With r²SCAN, we obtain for LaHfAs2 [R-3m] a CIELAB lightness L* of 67, a CIE 1976 a* coordinate of -5, a yellowness (b*) of -1 and a chroma in the CIE L*a*b* colour space of 5.
With r²SCAN, we obtain for Rh4Ge3Sb [Pm] a CIELAB lightness L* of 77, a CIE 1976 a* coordinate of -2, a yellowness (b*) of 3 and a chroma in the CIE L*a*b* colour space of 4.